DFT results

## Li$_2$AgPbCl$_6$ (C2/c)
r2SCAN+rVV10 results
field gradient Vzz (Pb): -5.36 ×10²¹ V/m²
field gradient's asymmetry (Pb): 0.76

## K$_3$Ag$_3$HgBr$_8$ (R$\bar{3}$m)
r2SCAN+rVV10 results
field gradient Vzz (K): -1.19 ×10²¹ V/m²
field gradient's asymmetry (K): 0.29
quadrupole coupling size (K): 1.74 MHz
highest NQR line (K): 0.882 MHz
field gradient Vzz (Ag): 1.41 ×10²¹ V/m²

## Mg4CuAu2 (R-3m)
r2SCAN results
field gradient Vzz (Cu): 0.40 ×10²¹ V/m²
field gradient's asymmetry (Cu): 0.00
quadrupole coupling size (Cu): 2.12 MHz
highest NQR line (Cu): 1.06 MHz

## Tl2CuSnBr5 (Cmc21)
r2SCAN+rVV10 results
field gradient Vzz (Cu): 1.85 ×10²¹ V/m²
field gradient's asymmetry (Cu): 0.01
quadrupole coupling size (Cu): 9.87 MHz
highest NQR line (Cu): 4.93 MHz
field gradient Vzz (Sn): -6.58 ×10²¹ V/m²
field gradient's asymmetry (Sn): 0.18